[r2SCAN+rVV10] LaO(O3) in No. 31 (remark: the magnetic order is undecided): total magnetic moment = 1.0 μB/formula unit